formula & space group & functional & remark & net magnetic moment [μB per formula unit] \\
\hline
monoclinic Fe$_5$Ge & C2/m & HSE06 & - & 14.17 \\
monoclinic SrRuO$_4$F & C2/m & r2SCAN & - & 0.00 \\
ScTiFe4 & F-43m & PBEsol & doubtful & 5.33 \\
tetragonal Fe$_{14}$CoPd & I4/mmm & PBEsol & another spin order may be lower & 36.46 \\
monoclinic LiSrZr$_2$F$_{11}$ & Cm & r2SCAN & - & 0.00 \\
C15 ZrZn$_2$ & - & vdW-DF-cx & - & 0.82 \\
trigonal HfTiNb & P$\bar{3}$m1 & r2SCAN & - & 0.00 \\
tetragonal CrN & I4/mmm & HSE06 & - & 0.00 \\
monoclinic FePtCo$_2$Pd$_8$ & Pm & HSE06 & another spin order may be lower & 10.31 \\
CsTlO2 & R-3m & r2SCAN & - & 0.00 \\
FeBe3 & Pm-3m & r2SCAN & - & 1.73 \\
tetragonal TlAgCd$_2$As$_2$Se$_6$ & I$\bar{4}$2m & r²SCAN+rVV10 & - & 0.00 \\
tetragonal ZnInAlTe$_4$ & I$\bar{4}$ & r2SCAN & - & 0.00 \\
tetragonal MnNiAl$_2$ & P4/mmm & PBEsol & - & 2.08 \\
Fe5GaGe2 & I4/mmm & PBEsol & - & 3.02 \\
cubic Rb$_2$LiAlCl$_6$ & Fm$\bar{3}$m & r²SCAN+rVV10 & - & 0.00 \\
rhombohedral CuNb$_3$F$_{18}$ & R$\bar{3}$ & r²SCAN+rVV10 & the magnetic order is undecided & 2.00 \\
trigonal Ga$_3$MoO$_6$ & P$\bar{3}$m1 & r²SCAN+rVV10 & - & 0.00 \\
L21 GdCu$_2$In & - & N12 & other calculations of this phase find no net moment & 6.95 \\
tetragonal Sc$_2$VS$_4$Cl$_2$ & I4/mmm & LAK & another spin order may be lower & 1.00 \\
monoclinic Y$_2$O$_2$(CO$_3$) & C2/c & r2SCAN & - & 0.00 \\
orthorhombic TlBiO$_2$(NO$_3$)$_2$ & Pba2 & r²SCAN+rVV10 & - & 0.00 \\
trigonal Bi$_2$Po$_3$ & P$\bar{3}$m1 & r²SCAN+D4 & - & 0.00 \\
antiperovskite La$_3$SnC & - & r2SCAN & - & 0.00 \\
orthorhombic Ba$_2$GaSbS$_5$ & Pnma & r²SCAN+rVV10 & - & 0.00 \\
Mg2CoGa3 & Cmcm & r2SCAN & the magnetic order is undecided & 0.00 \\
monoclinic Ag$_2$ZnIn$_2$S$_5$ & Cm & HSE06 & - & 0.00 \\
monoclinic NaRuO$_3$ & P2$_1$/m & r²SCAN+SOC & another spin order may be lower & 1.00 \\
rhombohedral CaLa$_3$CuSb$_4$ & R3m & PBE & - & 0.00 \\
orthorhombic CoPt & Pmma & PBEsol & - & 2.32 \\
tetragonal SmZrSb & I4/mmm & r2SCAN & 4f moments left out; the magnetic order is undecided & 0.52 \\
tetragonal Rb$_8$Ta$_6$O$_{19}$ & I4/m & r2SCAN & - & 0.00 \\